| Crystal | System | Method | Remark | Result |
|---|---|---|---|---|
| Ge/Si(111) heterojunction with Be on an interfacial Ge or Si site | 1.95×10¹⁴ cm⁻² | DFT (r2SCAN) | - | energy on the substitutional site in the interior of Si relative to the main interface site 1.15 eV; substitutional dopant energy in the sixth silicon atomic layer from the interface, referenced to the primary interface site 1.13 eV; site energy when replacing a host atom in the third silicon atomic layer, with the main interface site taken as zero 1.02 eV; E(Si site, 2nd atomic layer of Si) − E(main interface site) 0.90 eV; E(Si site, 1st atomic layer of Si) − E(main interface site) 0.68 eV; E(Ge site, 1st atomic layer of Ge) − E(main interface site) 0.19 eV |
| NiAl(001)/GaAs(001) heterojunction with Zn replacing Ga at the interface | 1.56×10¹⁴ cm⁻² | hybrid DFT (HSE06) | a nearly equal site gives another shift; a lone dopant may differ; an idealized interface; the same calculation in r2SCAN failed its lab check on Si and Ge | energy change on moving the impurity from the main interface site to the Ga site in the bulk of GaAs 0.78 eV; energy to move the impurity from the main interface site to the Ga site in the fourth atomic layer of GaAs 0.44 eV; energy difference ΔE (Ga site in the 2nd GaAs atomic plane minus main interfacial site) 0.00 eV |